Computed values

Q: What does PBEsol+DMFT give for cobalt disilicide [Pnnm]?
A: The highest long-lived on-site d-electron moment in the paramagnetic (PM) phase is 0.103 μB, the maximum equal-time d-shell moment is 1.321 μB and the effective mass enhancement is 1.192.

Task: estimate the PBEsol+DMFT result for Zr3VCN3 [P4/mmm] (remark: not the ground state).
Answer: highest long-lived on-site d-electron moment in the paramagnetic (PM) phase 2.084 μB and maximum equal-time d-shell moment 2.514 μB

Task: estimate the PBEsol+DMFT result for Pb substituting for Ti in TiNb3S6 [P6322] (1 in 4).
Answer: highest long-lived on-site d-electron moment in the paramagnetic (PM) phase 0.940 μB and maximum equal-time d-shell moment 1.664 μB

Task: estimate the PBEsol+DMFT result for Nb3Zn2In [P4/mmm].
Answer: highest long-lived on-site d-electron moment in the paramagnetic (PM) phase 0.104 μB, maximum equal-time d-shell moment 1.757 μB and effective mass enhancement 1.119

Q: What does PBEsol+DMFT give for TaMn4Zn [F-43m]?
A: The highest long-lived on-site d-electron moment in the paramagnetic (PM) phase is 0.632 μB and the maximum equal-time d-shell moment is 2.073 μB.

Q: What does PBEsol+DMFT give for Mo substituting for Ti in β-Al2TiO5 [Cmcm] (1 in 6)?
A: The highest long-lived on-site d-electron moment in the paramagnetic (PM) phase is 1.776 μB and the maximum equal-time d-shell moment is 2.138 μB.

Q: What does PBEsol+DMFT give for MoSiGe [I4mm]?
A: The highest long-lived on-site d-electron moment in the paramagnetic (PM) phase is 0.058 μB, the maximum equal-time d-shell moment is 1.686 μB and the effective mass enhancement is 1.059.

Q: What does PBEsol+DMFT give for neutral Mn on the Zn site (Mn_Zn) in ZrMnZn4 [F-43m] (24-atom cell)?
A: The highest long-lived on-site d-electron moment in the paramagnetic (PM) phase is 2.854 μB and the maximum equal-time d-shell moment is 3.162 μB.